Computed values

RuNiGeSi (P21/m) by DFT (PBE) → conventional cell volume 110.9 Å³, number of formula units Z 2
orthorhombic AlCuTi2 (Amm2) by vdW-DF3-opt2 → cell volume (Z = 2) 122.7 Å³
cubic Ac2PbZn (Fm-3m) by DFT (r2SCAN) → volume of the unit cell (16 atoms) 532.6 Å³, volume per atom 33.29 Å³
monoclinic ordered In0.5Ga0.5As (Cm) by DFT (PBE) → volume of the conventional unit cell 640.2 Å³, number of atoms in the cell 24